1. triclinic Ca5Ge3O11 (P-1, no. 2), lithium substitutional on calcium, Wyckoff 2i, x = 0.07, y = 0.45, z = 0.75, growth conditions giving the defect its lowest formation energy: r2SCAN with HSE06 band edges defect formation energy at the valence band maximum (q = +1) 1.29 eV, defect formation energy at the valence band maximum (q = 0) 1.69 eV, defect formation energy at the valence band maximum (q = -1) 3.13 eV
2. rhombohedral W2Zn2SrBa3O12 (R3m, no. 160), lithium substitutional on zinc, Wyck. 3a, frac. coords. 0 0 0.63, most defect-favoring growth limit: r2SCAN with HSE06 band edges defect formation energy at the valence band maximum (q = -1) 1.83 eV
3. Y3ScO6 (R-3), N on O's site, site 18f at 0.03 0.21 0.4, in the growth that favours it most: r2SCAN with HSE06 band edges defect formation energy at the valence band maximum (q = +3) -1.76 eV, defect formation energy at the valence band maximum (q = +2) -0.86 eV, defect formation energy at the valence band maximum (q = 0) 2.38 eV, defect formation energy at the valence band maximum (q = -1) 4.75 eV
4. TiSn9O20 (C2/m), Sn on Ti's site, in the growth that favours it most: r2SCAN with HSE06 band edges (remark: Its formation energy is below zero at every Fermi level, so either the crystal takes up this defect in bulk, or a competing phase that would limit it isn't listed) defect formation energy at the valence band maximum (q = 0) -0.29 eV
5. tetragonal Ba2ZnN2 (barium zinc nitride) (I4/mmm, no. 139), oxygen substitutional on nitrogen, at the chemical potential limit most favorable to the defect: r2SCAN with HSE06 band edges (remark: further charges may be stable) defect formation energy at the valence band maximum (q = 0) 0.97 eV
6. BaZrN2 (P4/nmm), O on N's site, site 2c at 0.25 0.25 0.68, in the growth that favours it most: r2SCAN with HSE06 band edges defect formation energy at the valence band maximum (q = +1) -1.88 eV, defect formation energy at the valence band maximum (q = 0) 0.18 eV
7. tetragonal BeGeN2 (I-42d, no. 122), dysprosium substitutional on germanium, in equilibrium with the host's decomposition products: r2SCAN with HSE06 band edges (remark: further charges may be stable) defect formation energy at the valence band maximum (q = 0) 4.74 eV, defect formation energy at the valence band maximum (q = -1) 5.87 eV
8. hexagonal W3MoSe8 (tungsten molybdenum selenide) (P-6m2, no. 187), vacant tungsten site, Wyck. 1a, frac. coords. 0 0 0, most defect-favoring growth limit: r2SCAN+rVV10 with HSE06 band edges (remark: further charges may be stable) defect formation energy at the valence band maximum (q = +1) 3.34 eV, defect formation energy at the valence band maximum (q = 0) 3.45 eV, defect formation energy at the valence band maximum (q = -1) 3.99 eV, defect formation energy at the valence band maximum (q = -2) 4.75 eV
9. α-trisilicon tetranitride, silicon self-interstitial, at the chemical potential limit most favorable to the defect: r2SCAN with HSE06 band edges defect formation energy at the valence band maximum (q = -2) 14.82 eV, defect formation energy at the valence band maximum (q = -3) 21.02 eV, defect formation energy at the valence band maximum (q = -4) 27.04 eV
10. monoclinic Ca2BiGaO6 (calcium bismuth gallium oxide) (P2_1/c, no. 14), bismuth on the gallium site, in equilibrium with the host's decomposition products: r2SCAN with HSE06 band edges (remark: further charges may be stable) defect formation energy at the valence band maximum (q = +2) -3.31 eV, defect formation energy at the valence band maximum (q = 0) 1.66 eV
11. orthorhombic Sc3GaTe6 (scandium gallium telluride) (Cmc2_1, no. 36), vacant gallium site, at the chemical potential limit most favorable to the defect: r2SCAN+rVV10 with HSE06 band edges defect formation energy at the valence band maximum (q = +1) 0.87 eV, defect formation energy at the valence band maximum (q = -1) 1.37 eV, defect formation energy at the valence band maximum (q = -2) 2.08 eV, defect formation energy at the valence band maximum (q = -3) 2.42 eV
12. cubic intermetallic TiFeRhAl (F-43m, no. 216), vacant rhodium site, at the chemical potential limit most favorable to the defect: r2SCAN with HSE06 band edges defect formation energy at the valence band maximum (q = 0) 2.56 eV, defect formation energy at the valence band maximum (q = -1) 2.56 eV, defect formation energy at the valence band maximum (q = -2) 2.57 eV, defect formation energy at the valence band maximum (q = -3) 2.59 eV
13. rocksalt cadmium monoxide, nickel substitutional on cadmium, at the chemical potential limit most favorable to the defect: r2SCAN with HSE06 band edges defect formation energy at the valence band maximum (q = +1) -0.68 eV, defect formation energy at the valence band maximum (q = 0) 0.22 eV
14. olivine-type Mg2GeSe4, aluminum substitutional on magnesium, Wyck. 4a, frac. coords. 0 0 0, most defect-favoring growth limit: r2SCAN with HSE06 band edges defect formation energy at the valence band maximum (q = +1) -0.89 eV, defect formation energy at the valence band maximum (q = -1) 3.52 eV
15. monoclinic KTaS5 (potassium tantalum sulfide) (P2_1/c, no. 14), selenium substitutional on sulfur, 4e (0.45, 0.08, 0.05), under optimal growth conditions for forming this defect: r2SCAN with HSE06 band edges (remark: further charges may be stable) defect formation energy at the valence band maximum (q = +1) 0.01 eV, defect formation energy at the valence band maximum (q = 0) 0.13 eV
16. tetragonal ZnBeSe2 (zinc beryllium selenide) (I-42d, no. 122), nitrogen substitutional on selenium, at the chemical potential limit most favorable to the defect: r2SCAN with HSE06 band edges defect formation energy at the valence band maximum (q = +1) 3.46 eV, defect formation energy at the valence band maximum (q = 0) 3.24 eV, defect formation energy at the valence band maximum (q = -1) 3.34 eV
17. monoclinic Al2Cu2TeS3 (C2, no. 5), vacant aluminum site, at the chemical potential limit most favorable to the defect: r2SCAN with HSE06 band edges defect formation energy at the valence band maximum (q = -3) 6.46 eV
18. monoclinic InGa2As3 (indium gallium arsenide) (Cc, no. 9), tin substitutional on indium, at the chemical potential limit most favorable to the defect: r2SCAN+rVV10 with HSE06 band edges defect formation energy at the valence band maximum (q = +1) -0.46 eV, defect formation energy at the valence band maximum (q = 0) 0.54 eV
19. triclinic RbZn2HP2O8 (P-1, no. 2), rubidium self-interstitial, at the chemical potential limit most favorable to the defect: r2SCAN with HSE06 band edges (remark: further charges may be stable) defect formation energy at the valence band maximum (q = +1) -1.65 eV, defect formation energy at the valence band maximum (q = 0) 3.20 eV
20. SrCa4P8 (C2/m), Ca vacancy, site 4g at 0 0.33 0, in the growth that favours it most: r2SCAN with HSE06 band edges defect formation energy at the valence band maximum (q = -2) 4.03 eV
21. MgHgSn2As4 (I-4), Mg on Hg's site, in the growth that favours it most: r2SCAN+rVV10 with HSE06 band edges (remark: Its formation energy is below zero at every Fermi level, so either the crystal takes up this defect in bulk, or a competing phase that would limit it isn't listed) defect formation energy at the valence band maximum (q = 0) -0.13 eV
22. LiZn(CO3)(OH) (Pmn21), N on O's site, site 2a at 0 0.15 0.2, in the growth that favours it most: r2SCAN with HSE06 band edges (remark: further charges may be stable) defect formation energy at the valence band maximum (q = 0) 3.66 eV, defect formation energy at the valence band maximum (q = -1) 6.57 eV
23. rhombohedral Cu4Zr7S16 (copper zirconium sulfide) (R3m, no. 160), magnesium substitutional on copper, Wyck. 3a, frac. coords. 0 0 0.29, most defect-favoring growth limit: r2SCAN with HSE06 band edges (remark: Its formation energy is below zero at every Fermi level, so either the crystal takes up this defect in bulk, or a competing phase that would limit it isn't listed) defect formation energy at the valence band maximum (q = +1) -1.48 eV, defect formation energy at the valence band maximum (q = 0) -0.40 eV
24. rhombohedral BiSiSe3 (R-3, no. 148), sulfur substitutional on selenium, at the chemical potential limit most favorable to the defect: r2SCAN+rVV10 with HSE06 band edges (remark: further charges may be stable) defect formation energy at the valence band maximum (q = 0) 0.19 eV
25. half-Heusler RuNbSb, hydrogen at an interstitial site, at the chemical potential limit most favorable to the defect: r2SCAN with HSE06 band edges defect formation energy at the valence band maximum (q = +1) 0.68 eV, defect formation energy at the valence band maximum (q = 0) 1.70 eV, defect formation energy at the valence band maximum (q = -1) 3.25 eV
26. monoclinic Lu6Ge4O17 (P2/c, no. 13), vacant oxygen site, 2e (0, 0.53, 0.25), under optimal growth conditions for forming this defect: r2SCAN with HSE06 band edges (remark: further charges may be stable) defect formation energy at the valence band maximum (q = +2) -3.72 eV, defect formation energy at the valence band maximum (q = +1) -0.86 eV, defect formation energy at the valence band maximum (q = 0) 0.36 eV
27. GeNb2Te4 (P21/c), O on Te's site, site 4e at 0.37 0.74 0.12, in the growth that favours it most: r2SCAN+rVV10 with HSE06 band edges defect formation energy at the valence band maximum (q = +1) 2.46 eV, defect formation energy at the valence band maximum (q = 0) 2.20 eV
28. sodalite-type Mg4P6N12S, vacant nitrogen site, at the chemical potential limit most favorable to the defect: r2SCAN with HSE06 band edges defect formation energy at the valence band maximum (q = -3) 19.30 eV
29. monoclinic Zn2Si2AsP3 (C2, no. 5), lithium substitutional on zinc, at the chemical potential limit most favorable to the defect: r2SCAN with HSE06 band edges defect formation energy at the valence band maximum (q = 0) 1.37 eV, defect formation energy at the valence band maximum (q = -1) 1.40 eV
30. Cu2Al2Se3S (C2), F on S's site, in the growth that favours it most: r2SCAN with HSE06 band edges (remark: further charges may be stable) defect formation energy at the valence band maximum (q = +1) 0.90 eV, defect formation energy at the valence band maximum (q = -1) 4.63 eV, defect formation energy at the valence band maximum (q = -3) 10.43 eV
31. monoclinic Ga4SnS7 (gallium tin sulfide) (Pc, no. 7), sulfur on the tin site, at the chemical potential limit most favorable to the defect: r2SCAN with HSE06 band edges defect formation energy at the valence band maximum (q = +2) 1.53 eV, defect formation energy at the valence band maximum (q = +1) 1.55 eV, defect formation energy at the valence band maximum (q = 0) 1.92 eV, defect formation energy at the valence band maximum (q = -1) 3.70 eV, defect formation energy at the valence band maximum (q = -2) 5.09 eV
32. monoclinic SrTaF7 (strontium tantalum fluoride) (P2_1/m, no. 11), tantalum on the strontium site, at the chemical potential limit most favorable to the defect: r2SCAN with HSE06 band edges (remark: further charges may be stable) defect formation energy at the valence band maximum (q = +4) -14.11 eV, defect formation energy at the valence band maximum (q = +3) -14.56 eV, defect formation energy at the valence band maximum (q = +2) -9.32 eV, defect formation energy at the valence band maximum (q = +1) -3.12 eV